Task: estimate the r²SCAN result for Pd6InSb (space group P4/mmm, No. 123).
Answer: energy above the convex hull 4 meV per atom, cohesive energy Ec 4.15 eV per atom, D(EF) 0.16 per eV per atom, band-structure Sommerfeld coefficient γ_band 3.04 mJ/(mol K²), D_calc 11.3 g cm⁻³ and formation energy per atom including spin-orbit coupling -0.456 eV per atom

Task: estimate the PBEsol+DMFT result for Ti4MnAu3 (space group P4/mmm, No. 123).
Answer: electronic specific heat coefficient 26.704 mJ/(mol K²)

Q: What does r2SCAN+rVV10 give for Te2SO7 (space group Pmn2_1, No. 31)?
A: The S_vib at 50 K is 20 J/(mol K), the S_vib at 100 K is 61 J/(mol K), the S_vib at 200 K is 138 J/(mol K), the S_vib at 298 K is 200 J/(mol K), the S_vib at 600 K is 340 J/(mol K) and the S_vib at 1000 K is 458 J/(mol K).

Q: What does r2SCAN+rVV10 give for a-AlYOxNy (Al:Y = 53:47, O:N = 65:35) (remark: a learned potential made the glass)?
A: The phonon entropy Sph (T = 300 K) is 2.08 k_B per atom and the zero-point energy (ZPE) is 76.3 meV per atom.

Task: estimate the r2SCAN, harmonic, at constant volume result for AgCuZnSnTe4 (space group I-4, No. 82) (element: Cu).
Answer: r2SCAN harmonic phonon heat capacity at 298 K 193.6 J/(mol K)

Q: What does r²SCAN give for CoNiPt4 (space group P4/mmm, No. 123)?
A: The energy above the convex hull is 4 meV per atom, the cohesive energy Ec is 5.49 eV per atom, the D(EF) is 0.80 per eV per atom, the band-structure Sommerfeld coefficient γ_band is 11.34 mJ/(mol K²), the D_calc is 17.83 g cm⁻³ and the formation energy per atom including spin-orbit coupling is -0.119 eV per atom.

Task: estimate the PBEsol+DMFT result for Ti2Ta2CoAl7 (space group Imm2, No. 44).
Answer: electronic specific heat coefficient 22.98 mJ/(mol K²)

Task: estimate the r2SCAN+rVV10 result for amorphous C95H5 at 3.389 g/cm³ (remark: a learned potential made the glass; the glass is under strong stress).
Answer: phonon entropy Sph (T = 300 K) 0.346 k_B per atom and zero-point energy (ZPE) 188 meV per atom

Q: What does r2SCAN+rVV10 give for La5HgTe4 (space group I4/m, No. 87)?
A: The energy above the convex hull is 0.0 meV per atom, the cohesive energy Ec is 4.79 eV per atom, the D(EF) is 0.51 per eV per atom, the band-structure Sommerfeld coefficient γ_band is 12.0 mJ/(mol K²), the D_calc is 6.94 g cm⁻³ and the formation energy per atom including spin-orbit coupling is -1.615 eV per atom.

Q: What does r2SCAN+rVV10 give for C4H9NaO7 (space group P-1)?
A: The constant-volume heat capacity at 50 K is 52 J/(mol K), the constant-volume heat capacity at 100 K is 116 J/(mol K), the constant-volume heat capacity at 200 K is 191 J/(mol K), the constant-volume heat capacity at 298 K is 246 J/(mol K), the constant-volume heat capacity at 600 K is 351 J/(mol K) and the constant-volume heat capacity at 1000 K is 418 J/(mol K).

Q: What does r²SCAN give for FeAl2 (space group Fd-3m, No. 227)?
A: The energy above the convex hull is 69 meV per atom, the cohesive energy Ec is 4.13 eV per atom, the D(EF) is 0.64 per eV per atom, the band-structure Sommerfeld coefficient γ_band is 4.53 mJ/(mol K²) and the D_calc is 4.46 g cm⁻³.

Task: estimate the r2SCAN+rVV10 result for LaPdScTe3 (space group P21/m).
Answer: energy above the convex hull 7 meV per atom, cohesive energy Ec 4.83 eV per atom, D(EF) 0.05 per eV per atom, band-structure Sommerfeld coefficient γ_band 0.78 mJ/(mol K²), D_calc 6.88 g cm⁻³ and formation energy per atom including spin-orbit coupling -1.422 eV per atom

Q: What does r²SCAN give for K2CuF4 (space group Cmce)?
A: The constant-volume heat capacity at 50 K is 44.1 J/(mol K), the constant-volume heat capacity at 100 K is 97.3 J/(mol K), the constant-volume heat capacity at 200 K is 142.1 J/(mol K), the constant-volume heat capacity at 298 K is 157.5 J/(mol K), the constant-volume heat capacity at 600 K is 170.1 J/(mol K) and the constant-volume heat capacity at 1000 K is 172.9 J/(mol K).

Q: What does PBEsol+DMFT give for Nb7Cr (space group I4/mmm, No. 139)?
A: The electronic specific heat coefficient is 29.128 mJ/(mol K²).

Task: estimate the PET-MAD, harmonic, at constant volume, on a structure that the potential relaxed and DFT didn't result for Y2Zn2O5 (space group Pnma).
Answer: harmonic vibrational heat capacity at T = 298 K using a machine-learning force field (MLFF) 180.9 J/(mol K)

Q: What does PBEsol+DMFT give for PdNiP (space group P4/nmm, No. 129)?
A: The electronic specific heat coefficient is 4.311 mJ/(mol K²).

Task: estimate the r²SCAN result for HfZrB4 (space group Immm, No. 71).
Answer: energy above the convex hull 1 meV per atom, cohesive energy Ec 7.20 eV per atom, D(EF) 0.09 per eV per atom, band-structure Sommerfeld coefficient γ_band 1.32 mJ/(mol K²), D_calc 8.59 g cm⁻³ and formation energy per atom including spin-orbit coupling -1.065 eV per atom

Q: What does r²SCAN give for CoGe2 (space group Cmce, No. 64)?
A: The constant-volume heat capacity at 50 K is 15.6 J/(mol K), the constant-volume heat capacity at 100 K is 43.8 J/(mol K), the constant-volume heat capacity at 200 K is 64.5 J/(mol K), the constant-volume heat capacity at 298 K is 69.9 J/(mol K), the constant-volume heat capacity at 600 K is 73.5 J/(mol K) and the constant-volume heat capacity at 1000 K is 74.4 J/(mol K).

Task: estimate the r²SCAN result for Sr3Al2HfO9 (space group P-3m1, No. 164).
Answer: energy above the convex hull 84 meV per atom, cohesive energy Ec 6.07 eV per atom, D(EF) 0.33 per eV per atom, band-structure Sommerfeld coefficient γ_band 11.7 mJ/(mol K²), D_calc 5.94 g cm⁻³ and formation energy per atom including spin-orbit coupling -3.103 eV per atom

Q: What does r2SCAN+rVV10 give for Ag2AuTe2 (space group C2/m)?
A: The energy above the convex hull is 84 meV per atom, the cohesive energy Ec is 3.03 eV per atom, the D(EF) is 0.30 per eV per atom, the band-structure Sommerfeld coefficient γ_band is 3.55 mJ/(mol K²), the D_calc is 9.22 g cm⁻³ and the formation energy per atom including spin-orbit coupling is 0.015 eV per atom.

Q: What does r²SCAN give for Ba2Pd2Ga (space group C2/c, No. 15)?
A: The energy above the convex hull is 23 meV per atom, the cohesive energy Ec is 3.66 eV per atom, the D(EF) is 0.28 per eV per atom, the band-structure Sommerfeld coefficient γ_band is 3.35 mJ/(mol K²) and the D_calc is 6.98 g cm⁻³.

Task: estimate the GGA-PBEsol result for ScAlN2 (space group R3m, No. 160).
Answer: lowest zone-center optical phonon frequency (negative if imaginary) 69.54 cm⁻¹, average linear thermal expansion coefficient at 300 K 3.484 ×10⁻⁶ K⁻¹, in-plane (⊥ c) coefficient of linear thermal expansion at 300 K 3.981 ×10⁻⁶ K⁻¹, αc at 300 K 2.491 ×10⁻⁶ K⁻¹, mean Gruneisen parameter ⟨γ⟩ (300 K) 0.751 and isobaric heat capacity at 300 K 69.08 J/(mol K)

Task: estimate the r²SCAN result for SrScIn2 (space group P4/mmm, No. 123).
Answer: energy above the convex hull 49 meV per atom, cohesive energy Ec 3.17 eV per atom, D(EF) 0.58 per eV per atom, band-structure Sommerfeld coefficient γ_band 5.52 mJ/(mol K²) and D_calc 5.51 g cm⁻³

Q: What does r²SCAN give for Cr4RhPd (space group F-43m, No. 216)?
A: The energy above the convex hull is 327 meV per atom, the cohesive energy Ec is 3.69 eV per atom, the D(EF) is 0.81 per eV per atom, the band-structure Sommerfeld coefficient γ_band is 11.52 mJ/(mol K²) and the D_calc is 8.48 g cm⁻³.